Calculated properties

## Pd4Zn3In [R-3m]
r2SCAN results
indium electric field gradient (V_zz): -1.47 ×10²¹ V/m²
η_Q(In): 0.00
magnitude of e²qQ/h at the In site: 27.5 MHz
highest In NQR frequency: 4.58 MHz

## Mg2Pd9Sn [P4/mmm]
r2SCAN results
magnesium electric field gradient (V_zz): 0.08 ×10²¹ V/m²
η_Q(Mg): 0.00
magnitude of e²qQ/h at the Mg site: 0.366 MHz
highest Mg NQR frequency: 0.110 MHz
tin electric field gradient (V_zz): -1.13 ×10²¹ V/m²
η_Q(Sn): 0.00

## CeNiGa6 [P4/mmm]
r2SCAN results
nickel electric field gradient (V_zz): -0.96 ×10²¹ V/m²
η_Q(Ni): 0.00
magnitude of e²qQ/h at the Ni site: 3.76 MHz
highest Ni NQR frequency: 1.88 MHz

## CeNiSnH [Pnma]
r2SCAN results
nickel electric field gradient (V_zz): -2.54 ×10²¹ V/m²
η_Q(Ni): 0.58
magnitude of e²qQ/h at the Ni site: 9.95 MHz
highest Ni NQR frequency: 5.24 MHz
tin electric field gradient (V_zz): 13.1 ×10²¹ V/m²
η_Q(Sn): 0.41

## Ba2Au2SbAs [P-6m2]
r2SCAN+rVV10 results
barium electric field gradient (V_zz): -1.72 ×10²¹ V/m²
η_Q(Ba): 0.00
magnitude of e²qQ/h at the Ba site: 9.82 MHz
highest Ba NQR frequency: 4.91 MHz
antimony electric field gradient (V_zz): -22.0 ×10²¹ V/m²
η_Q(Sb): 0.00

## Ag3Zn2 [Immm]
r2SCAN results
zinc electric field gradient (V_zz): 0.57 ×10²¹ V/m²
η_Q(Zn): 0.29
magnitude of e²qQ/h at the Zn site: 1.67 MHz
highest Zn NQR frequency: 0.493 MHz

## Sr3Rh7B2 [R-3m]
r2SCAN results
boron electric field gradient (V_zz): -0.62 ×10²¹ V/m²
η_Q(B): 0.00
magnitude of e²qQ/h at the B site: 0.604 MHz
highest B NQR frequency: 0.302 MHz

## LaMoO4 [C2/c]
r2SCAN+U results
lanthanum electric field gradient (V_zz): 9.37 ×10²¹ V/m²
η_Q(La): 0.99
magnitude of e²qQ/h at the La site: 46.6 MHz
highest La NQR frequency: 8.94 MHz
molybdenum electric field gradient (V_zz): 4.08 ×10²¹ V/m²
η_Q(Mo): 0.37

## LaRuSn2 [Cmcm]
r2SCAN results
lanthanum electric field gradient (V_zz): 7.26 ×10²¹ V/m²
η_Q(La): 0.20
magnitude of e²qQ/h at the La site: 36.1 MHz
highest La NQR frequency: 7.71 MHz
ruthenium electric field gradient (V_zz): -0.95 ×10²¹ V/m²
η_Q(Ru): 0.81

## CrMo2S4 [C2/c]
r2SCAN results
chromium electric field gradient (V_zz): -1.78 ×10²¹ V/m²
η_Q(Cr): 0.34
magnitude of e²qQ/h at the Cr site: 6.44 MHz
highest Cr NQR frequency: 3.28 MHz

## NiCO3 [R-3c]
r2SCAN+U results
oxygen electric field gradient (V_zz): 12.0 ×10²¹ V/m²
η_Q(O): 0.98
magnitude of e²qQ/h at the O site: 7.45 MHz
highest O NQR frequency: 1.98 MHz

## Rb4ScPu3Se8 [R-3m]
r2SCAN+rVV10 results
scandium electric field gradient (V_zz): 0.25 ×10²¹ V/m²
η_Q(Sc): 0.00
magnitude of e²qQ/h at the Sc site: 1.32 MHz
highest Sc NQR frequency: 0.283 MHz

## K2HI2O6Cl [Pca21]
r2SCAN results
hydrogen electric field gradient (V_zz): 2.77 ×10²¹ V/m²
η_Q(H): 0.12
magnitude of e²qQ/h at the H site: 0.192 MHz
highest H NQR frequency: 0.149 MHz
chlorine electric field gradient (V_zz): 5.77 ×10²¹ V/m²
η_Q(Cl): 0.14

## CsTl2AgCl4 [Cmcm]
r2SCAN+rVV10 results
cesium electric field gradient (V_zz): -1.23 ×10²¹ V/m²
η_Q(Cs): 0.67
magnitude of e²qQ/h at the Cs site: 0.102 MHz
highest Cs NQR frequency: 0.021 MHz
thallium electric field gradient (V_zz): 1.38 ×10²¹ V/m²
η_Q(Tl): 0.88

## Na2BeGeO4 [P21/c]
r2SCAN results
beryllium electric field gradient (V_zz): 0.28 ×10²¹ V/m²
η_Q(Be): 0.89
magnitude of e²qQ/h at the Be site: 0.355 MHz
highest Be NQR frequency: 0.200 MHz
germanium electric field gradient (V_zz): -4.87 ×10²¹ V/m²
η_Q(Ge): 0.44

## Sr2MnTeO6 [I4/m]
r2SCAN+U results
strontium electric field gradient (V_zz): -5.08 ×10²¹ V/m²
η_Q(Sr): 0.00
magnitude of e²qQ/h at the Sr site: 37.4 MHz
highest Sr NQR frequency: 6.24 MHz
manganese electric field gradient (V_zz): 0.73 ×10²¹ V/m²
η_Q(Mn): 0.00

## In2AsSe [R-3m]
r2SCAN results
indium electric field gradient (V_zz): 2.28 ×10²¹ V/m²
η_Q(In): 0.00
magnitude of e²qQ/h at the In site: 42.6 MHz
highest In NQR frequency: 7.10 MHz
arsenic electric field gradient (V_zz): 0.97 ×10²¹ V/m²
η_Q(As): 0.00

## CuNiAuO4 [Imma]
r2SCAN+U results
copper electric field gradient (V_zz): 2.92 ×10²¹ V/m²
magnitude of e²qQ/h at the Cu site: 15.6 MHz
highest Cu NQR frequency: 7.78 MHz
nickel electric field gradient (V_zz): 5.74 ×10²¹ V/m²
η_Q(Ni): 0.11

## Y4P3Te [P63/mmc]
r2SCAN results
tellurium electric field gradient (V_zz): 5.93 ×10²¹ V/m²
η_Q(Te): 0.00

## SrPa2Se6 [P-31m]
r2SCAN+rVV10 results
selenium electric field gradient (V_zz): 1.60 ×10²¹ V/m²
η_Q(Se): 0.83

## BaCaF4 [I41/amd]
r2SCAN results
barium electric field gradient (V_zz): 6.49 ×10²¹ V/m²
η_Q(Ba): 0.00
magnitude of e²qQ/h at the Ba site: 37.1 MHz
highest Ba NQR frequency: 18.5 MHz
calcium electric field gradient (V_zz): -0.43 ×10²¹ V/m²
η_Q(Ca): 0.00

## RbCr3S3 [P63/m]
r2SCAN results
rubidium electric field gradient (V_zz): 2.69 ×10²¹ V/m²
η_Q(Rb): 0.00
magnitude of e²qQ/h at the Rb site: 8.68 MHz
highest Rb NQR frequency: 4.34 MHz
chromium electric field gradient (V_zz): -2.61 ×10²¹ V/m²
η_Q(Cr): 0.80

## Ti4SiC2 [Cmcm]
r2SCAN results
silicon electric field gradient (V_zz): 2.20 ×10²¹ V/m²
η_Q(Si): 0.31
carbon electric field gradient (V_zz): -0.48 ×10²¹ V/m²
η_Q(C): 0.44

## SrHfNi10 [Pmmm]
r2SCAN results
strontium electric field gradient (V_zz): 5.07 ×10²¹ V/m²
η_Q(Sr): 0.22
magnitude of e²qQ/h at the Sr site: 37.4 MHz
highest Sr NQR frequency: 6.20 MHz
hafnium electric field gradient (V_zz): 24.2 ×10²¹ V/m²
η_Q(Hf): 0.23

## C28H24N2S2 [P-1]
r2SCAN+rVV10 results
nitrogen electric field gradient (V_zz): -9.97 ×10²¹ V/m²
η_Q(N): 0.12
magnitude of e²qQ/h at the N site: 4.93 MHz
highest N NQR frequency: 3.84 MHz
sulfur electric field gradient (V_zz): -23.2 ×10²¹ V/m²
η_Q(S): 0.80

## Ca2PtScO6 [P21/c]
r2SCAN results
calcium electric field gradient (V_zz): -2.28 ×10²¹ V/m²
η_Q(Ca): 0.06
magnitude of e²qQ/h at the Ca site: 2.25 MHz
highest Ca NQR frequency: 0.482 MHz
scandium electric field gradient (V_zz): -0.69 ×10²¹ V/m²
η_Q(Sc): 0.78

## TaRhPd [Cmcm]
r2SCAN results
tantalum electric field gradient (V_zz): -4.45 ×10²¹ V/m²
η_Q(Ta): 0.49
magnitude of e²qQ/h at the Ta site: 341 MHz
highest Ta NQR frequency: 71.3 MHz
rhodium electric field gradient (V_zz): 10.5 ×10²¹ V/m²
η_Q(Rh): 0.13

## Zr2N [P-3m1]
r2SCAN results
zirconium electric field gradient (V_zz): -0.42 ×10²¹ V/m²
η_Q(Zr): 0.00
magnitude of e²qQ/h at the Zr site: 1.77 MHz
highest Zr NQR frequency: 0.532 MHz
nitrogen electric field gradient (V_zz): -0.30 ×10²¹ V/m²
η_Q(N): 0.00

## RbV3F9 [P6/mmm]
r2SCAN+U results
rubidium electric field gradient (V_zz): 2.36 ×10²¹ V/m²
η_Q(Rb): 0.00
magnitude of e²qQ/h at the Rb site: 7.60 MHz
highest Rb NQR frequency: 3.80 MHz
vanadium electric field gradient (V_zz): -5.07 ×10²¹ V/m²
η_Q(V): 0.31

## SrNi2TeO6 [R3]
r2SCAN+U results
strontium electric field gradient (V_zz): 9.51 ×10²¹ V/m²
η_Q(Sr): 0.00
magnitude of e²qQ/h at the Sr site: 70.2 MHz
highest Sr NQR frequency: 11.7 MHz
tellurium electric field gradient (V_zz): -0.38 ×10²¹ V/m²
η_Q(Te): 0.10

## MgTi2NiPt2Zn2 [P-4m2]
r2SCAN results
zinc electric field gradient (V_zz): -1.08 ×10²¹ V/m²
η_Q(Zn): 0.48
magnitude of e²qQ/h at the Zn site: 3.19 MHz
highest Zn NQR frequency: 0.919 MHz

## Ho7FeI12 [R-3]
r2SCAN+rVV10 results
iron electric field gradient (V_zz): 9.39 ×10²¹ V/m²
η_Q(Fe): 0.08